Simulation summary

Q: What does r2SCAN+rVV10 give for BaAgCuTe₂ (P3m1)?
A: The mass density is 6.47 g/cm3, the decomposition energy (negative if stable) is 108 meV atom⁻¹ and the E_coh is 3.70 eV per atom.

Task: estimate the r2SCAN meta-GGA result for MnFeSb (P4/nmm).
Answer: mass density 7.33 g/cm3, decomposition energy (negative if stable) 115 meV atom⁻¹, E_coh 3.52 eV per atom and D(EF) 0.08 per eV per atom

Task: estimate the r2SCAN+U result for LiMn₂F₆ (P321).
Answer: mass density 3.76 g/cm3 and decomposition energy (negative if stable) 7 meV atom⁻¹

Task: estimate the DFT-LDA result for LaPt₄Pb₁₂ (Im3̄).
Answer: mass density 12.57 g/cm3 and D(EF) 0.52 per eV per atom

Q: What does r2SCAN meta-GGA give for Ni₃PbGeS₂ (R3̄m)?
A: The mass density is 7.47 g/cm3, the E_coh is 4.09 eV per atom and the D(EF) is 0.50 per eV per atom.

Q: What does r2SCAN meta-GGA give for Sr2HfTiO6 (Pc)?
A: The mass density is 6.43 g/cm3, the decomposition energy (negative if stable) is 11 meV atom⁻¹ and the E_coh is 6.71 eV per atom.

Q: What does r2SCAN+U+rVV10 give for NaMnO2 (P21/c)?
A: The mass density is 4.34 g/cm3.
Experiment gives NaMnO2 (β, Pmmn) a density of 4.2 g/cm³.

Q: What does r2SCAN meta-GGA give for Co₈Be₃B₆ (Cmmm) (ISPIN = 1)?
A: The mass density is 6.88 g/cm3, the E_coh is 5.25 eV per atom and the D(EF) is 0.549 per eV per atom.

Q: What does r2SCAN+U+rVV10 give for vanadium(III) bromide (VBr₃) (Fddd)?
A: The mass density is 4.38 g/cm3 and the decomposition energy (negative if stable) is -57 meV atom⁻¹.
In experiments on VBr3 (BiI3 type, R-3), the density is 4.2 g/cm³ (298 K, pycnometer).

Q: What does DFT (PBEsol) give for TiNbMoB₆ (P6̄m2)?
A: The mass density is 6.41 g/cm3 and the D(EF) is 0.38 per eV per atom.

Task: estimate the r2SCAN meta-GGA result for Sc3NiC4 (Immm).
Answer: mass density 4.52 g/cm3, decomposition energy (negative if stable) -11 meV atom⁻¹, E_coh 6.44 eV per atom and D(EF) 0.21 per eV per atom

Task: estimate the r2SCAN meta-GGA result for Tl₅Se₃ (I4/mcm).
Answer: mass density 9.11 g/cm3, decomposition energy (negative if stable) 26 meV atom⁻¹, E_coh 2.66 eV per atom and D(EF) 0.28 per eV per atom
When Tl5Se3 (Cr5B3 type, P4/n) is measured, the density is 9.26 g/cm³ (diffraction).

Task: estimate the r2SCAN meta-GGA result for K₄Nb₃SbO₁₂ (R3m).
Answer: mass density 4.87 g/cm3, decomposition energy (negative if stable) 6 meV atom⁻¹ and E_coh 5.49 eV per atom

Task: estimate the r2SCAN meta-GGA result for CoNiBeSi (P4/nmm).
Answer: mass density 6.66 g/cm3, decomposition energy (negative if stable) 2 meV atom⁻¹, E_coh 4.97 eV per atom and D(EF) 0.33 per eV per atom

Q: What does r2SCAN meta-GGA give for CuGaGe (F4̄3m)?
A: The mass density is 7.00 g/cm3, the E_coh is 3.51 eV per atom and the D(EF) is 0.293 per eV per atom.

Q: What does r2SCAN+rVV10 give for lanarkite (monobasic lead sulfate)?
A: The mass density is 7.16 g/cm3, the decomposition energy (negative if stable) is -10 meV atom⁻¹ and the E_coh is 4.51 eV per atom.
Experiment gives Pb2O(SO4) (C2/m) a density of 6.92 g/cm³ (lanarkite, single crystal, flotation).